| compound | space group | theory | lattice parameter a [Å] | c [Å] | density [g/cm3] | average nearest-neighbor distance [Å] | shortest Se–neighbor distance in the first coordination shell [Å] | maximum first-shell bond length around selenium [Å] |
|---|---|---|---|---|---|---|---|---|
| AsClSe | P3m1 | HSE06+D3 | 3.696 | 6.154 | 4.318 | 2.612 | 2.571 | 2.571 |